Sr2AgAs [#166], constrained to the Sr2AgP lattice / TPSSh / calculated Eg^dir: 0.848 eV
platinum(II) sulfate [#82] / M06-SX / calculated Eg^dir: 4.627 eV
RbGaSbH [#156] / N12 / calculated Eg^dir: 0.605 eV
Li2SrPbBi2 [P-3m1] / HSE06 / calculated Eg^dir: 0.625 eV / median energy of optical transitions: 2.012 eV
Cd3SnTe3S [#8] / LDA / calculated Eg^dir: 0.765 eV
Ga4NP2As [#8], +1.5% axial strain in the [001] direction / HSE12 / calculated Eg^dir: 0.600 eV
Na2AuBi3ZrS8 [#12], constrained to the Na2AgBi3ZrS8 lattice / r2SCAN / calculated Eg^dir: 1.210 eV
Mg3Nb2O8 [#12], -4.5% axial strain in the [001] direction / PBEsol / calculated Eg^dir: 4.401 eV